HSE06 hybrid DFT gives AgLiF4 in C2/m a calculated min. direct gap of 3.21 eV and a calculated energy gap including spin-orbit interaction of 2.91 eV.